CuAu-ordered GaInSb₂ / SevenNet-l3i5 (machine-learned potential) / volume of the conventional unit cell 132.4 Å³ / number of formula units Z 1
ScKTe₂ [P6₃/mmc, no. 194] / MACE-MPA-0 (machine-learned potential) / cell volume V 265.8 Å³ / number of atoms in the cell 8
Ge / DFT-PBE / volume of the conventional unit cell (8 atoms) 191.7 Å³ / volume per atom 23.97 Å³
SnMnNa₂Te₄ [P4̄, no. 81] / DFT-PBEsol / cell volume (Z = 1) 276.8 Å³
USr₂Na₃S₆ [C2/m, no. 12] / r2SCAN+rVV10 / conventional cell volume (24 atoms) 582.2 Å³
TiO₂ [Pnma, no. 62] / DFT-PBE / cell volume V 204.8 Å³ / number of atoms in the cell 12
GaPr₃Se₂ [Immm, no. 71] / DFT-r2SCAN / conventional cell volume 337.3 Å³ / number of formula units Z 2
Fr₅Br₂I₃ [C2/m, no. 12] / DFT-HSE06 / unit cell volume 1172 Å³ / number of formula units Z 2
SnGe₈Pb₃ [Pmm2, no. 25] / PET-MAD-S 1.6 (machine-learned potential) / unit cell volume (Z = 1) 341.6 Å³ / volume per atom 28.47 Å³
LiSnS2 [R-3m] / r2SCAN+rVV10 / unit cell volume (hexagonal axes) 229.7 Å³ / number of atoms in the cell 12
Zn₆Au₄Ba [P6̄m2, no. 187] / DFT-r2SCAN / cell volume 206.8 Å³ / number of atoms in the cell 11 / volume per atom 18.80 Å³
FeW₃Ta₄ [Pmmm, no. 47] / DFT-r2SCAN / unit cell volume (8 atoms) 130.0 Å³
ZnSr₂BaTe₄ [P2/m, no. 10] / DFT-r2SCAN / unit cell volume 294.2 Å³ / number of atoms in the cell 8
T2-phase NbNaO₃ / MACE-MPA-0 (machine-learned potential) / volume of the conventional unit cell (10 atoms) 124.7 Å³
LaB₂C₂ [I4/mcm, no. 140] / DFT-HSE06 / cell volume V (20 atoms) 229.7 Å³
NaCl-type GaN / PBE+D3 / volume of the unit cell 77.28 Å³ / number of atoms in the cell 8